Simulation summary

formula & symmetry & theory & result \\
\hline
Mg$_{8}$RhGa$_{2}$ & C2/m, No. 12 & r²SCAN & rhodium 4d occupation number per atom 9.0; mean energy of the filled rhodium 4d states measured from the Fermi level -2.14 eV; gallium 4s occupation number per atom 1.7; mean energy of the filled gallium 4s states measured from the Fermi level -6.34 eV; gallium 4p occupation number per atom 3.8; mean energy of the filled gallium 4p states measured from the Fermi level -2.36 eV \\
molybdenum dinitride & P$\bar{6}$m2, No. 187 & r²SCAN & wavenumber ν̃ of the most intense IR line 761 cm⁻¹; intensity of the strongest IR band 21.1 km/mol; total infrared absorption intensity 21.7 km/mol; highest longitudinal-optic (LO) polar mode frequency 763 cm⁻¹ \\